First-principles data

Crystal  Symmetry  Theory  Result
InSn  Cmmm, no. 65  r2SCAN  density of states at the Fermi level with spin-orbit coupling 0.48 per eV per atom
FeCo6Pt12  R-3, no. 148  r2SCAN  density of states at the Fermi level with spin-orbit coupling 0.81 per eV per atom; cohesion energy calculated with SO coupling 5.08 eV atom⁻¹